{"compound": "cubic Cu3NbS4(110)/orthorhombic Ge2ON2(110) interface", "method": "r2SCAN+rVV10", "minimum atom–atom distance between film and substrate [Å]": 1.86}
{"compound": "Fe2Pt2Cu", "space_group": "C2/m, monoclinic", "method": "DFT-r2SCAN", "μ0M [T]": 1.20, "spin polarization at the Fermi level [%]": -39}